According to r2SCAN, a (101̄0) slab of Ti₃SiC₂ (P6₃/mmc) (half a layer of TiSi termination above TiC) has an E_surf of 2.9 J/m2.

At the r²SCAN+U level, Ba2MgMo4(P2O7)4 (P1) shows an energy above the convex hull of 88 meV/atom and a calculated density of 3.81 g/cm^3.

According to r2SCAN, Ca2Ag3AsO6 (C2/m) has a frequency of the highest polar LO mode of 682 cm-1.

At the r²SCAN+rVV10 level, δ-NbN (100) on top of cubic NbRuSb (100) (remark: this method failed a lab check: work of separation) shows an interfacial work of separation of 2.30 J/m2.

At the HSE06 level, aragonite CaCO₃ (Pnma) shows a theoretical electronic band gap of 6.2 eV.

At the HSE06 level, the (110) surface of Ba2YOsO6 (Fm-3m) (8.8 Å film) (remark: not the ground state) shows a work function Φ of 3.7 eV.

At the r2SCAN level, Sc₄NbGa₃ (I4/mcm) shows a Sc 3d orbital occupancy per atom of 1.8, a DOS-weighted average of E − E_F over occupied Sc 3d states of -1.38 eV, a Nb 4d orbital occupancy per atom of 4.3, a DOS-weighted average of E − E_F over occupied Nb 4d states of -1.82 eV, a Ga 4s orbital occupancy per atom of 1.2 and a DOS-weighted average of E − E_F over occupied Ga 4s states of -6.47 eV.

According to r2SCAN, CsCuMgF₆ (Imma) has a spacing between the uppermost valence band and the next one of like spin of 0.10 eV.

At the r²SCAN+U level, CoGa₂TeO₈ (Cmmm) shows a mean net atomic charge of Co from Bader analysis of 1.72 e, a mean net atomic charge of Ga from Bader analysis of 2.06 e, a mean net atomic charge of Te from Bader analysis of 3.46 e and a mean net atomic charge of O from Bader analysis of -1.16 e.

At the r²SCAN+U level, LiCoAsO₄ (Pnma) (at 300 K) shows a lattice thermal conductivity κ_L in the a direction of 1.6 W m-1 K-1, a κ_L along b of 2.8 W m-1 K-1 and a c-axis lattice thermal conductivity of 2.6 W m-1 K-1.

According to HSE06, ordered Zn₀.₅Hg₀.₅S₀.₅Se₀.₅ (Cc) has a mean atomic volume of 24 Å3/atom.

According to HSE06 + SOC, p-type conduction in Sr(HSeO₃)₂ (P1̄) has a Seebeck coefficient at 900 K and a carrier concentration of 1e+18 cm⁻³ of 762 uV/K, a Seebeck coefficient at 900 K and a carrier concentration of 1e+19 cm⁻³ of 563 uV/K, a Seebeck coefficient at 900 K and a carrier concentration of 1e+20 cm⁻³ of 365 uV/K and a Seebeck coefficient at 900 K and a carrier concentration of 1e+21 cm⁻³ of 173 uV/K.

At the r²SCAN+rVV10 level, rock-salt HgPo shows a formation energy per atom of 0.0 eV atom⁻¹.

At the r2SCAN level, Sr₂IrZn₃Ge₄ (P4̄m2) shows a Ge 4p orbital occupancy per atom of 3.5 and a DOS-weighted average of E − E_F over occupied Ge 4p states of -3.17 eV.

At the HSE12s level, In₄SbBi₃ (P4̄3m) shows a lowest zone-centre optic mode frequency (negative when imaginary) of 29.53 cm-1.

According to r2SCAN, Mg2GaNbN4 (Pmn21) has an electron effective mass m* of 1.20 m_0.